Simulation summary

CdMgK2Sb2 in P-4m2 was studied in HSE06, where its computed band gap equals 1.07 eV. Within r2SCAN+rVV10, hexagonal Sr(0001) deposited on SiO2(101) [P4_12_12] is found to have a shortest distance across of 2.35 Å and an interface dipole of -2.86 eV. PtBiCa2O6 (111) in P2_1/c (O termination above 3 O) was studied in r2SCAN, where its outer atoms move out from slab middle (O) equals -0.34 Å. Sn3NiMg in C2/m was studied in r2SCAN, where its computed band gap with spin-orbit coupling equals 0.00 eV. Within HSE06, Al5ZrTaTi in P4/mmm is found to have a lowest optical phonon at the zone centre (negative if imaginary) of 140.2 cm⁻¹. Within r2SCAN, orthorhombic perovskite ZrSrO3 in Pnma is found to have a mean linear thermal expansion at 300 K of 8.2 ppm/K, a mean linear thermal expansion from 300 to 1000 K of 9.3 ppm/K, a fully quasi harmonic thermal expansion at 300 K of 8.5 ppm/K, a mean Gruneisen parameter at 300 K of 1.58, a thermal pressure at 300 K of 3.8 MPa/K and a zero point swelling of 0.60 % of volume. Experiment gives ZrSrO3 (Pnma) a linear thermal expansion coefficient of 9.6 10⁻⁶/K (mean). pyrochlore Y2Ge2O7 in Fd-3m was studied in HSE06, where its computed least direct gap equals 5.31 eV and its computed band gap with spin-orbit coupling equals 5.19 eV. Sc5Ge3 in P6_3/mcm was studied in r2SCAN, where its thermal pressure at 300 K (a) equals 2.8 MPa/K, its thermal pressure at 300 K (b) equals 2.8 MPa/K and its thermal pressure at 300 K (c) equals 2.9 MPa/K. Ti6SnBi in Pm-3 was studied in r2SCAN, where its unscreened plasma energy of free electrons equals 2.65 eV, its lowest plasmon equals 16.66 eV, its plasmonic quality −ε1/ε2 at 633 nm equals 0.05, its sunlight absorbed by an opaque piece equals 44 %, its daylight through a 10 nm film equals 25 % and its mean interband ε2 from 800 to 2500 nm equals 36. IrNi2La in R-3m was studied in r2SCAN, where its interband ε2 (0.5 eV) equals 41, its interband ε2 (0.75 eV) equals 38, its interband ε2 (1 eV) equals 27, its interband ε2 (1.25 eV) equals 39, its interband ε2 (1.5 eV) equals 35 and its interband ε2 (2 eV) equals 22. Pt5Ba2B4 in C2/m was studied in r2SCAN, where its field gradient Vzz (Ba) equals -6.92 ×10²¹ V/m², its field gradient's asymmetry (Ba) equals 0.56, its quadrupole coupling size (Ba) equals 39.5 MHz and its highest NQR line (Ba) equals 20.7 MHz. Au2SrSi2 in I4/mmm was studied in r2SCAN, where its electrons per atom (filled shells, Au 5d) equals 9.6, its band centre from the Fermi level (filled shells, Au 5d) equals -5.66 eV, its electrons per atom (filled shells, Si 3p) equals 3.1 and its band centre from the Fermi level (filled shells, Si 3p) equals -3.75 eV.